monoclinic YSiHBrF3 (Pm, monoclinic) by r2SCAN meta-GGA => magnetic moment per formula unit 0.00 μB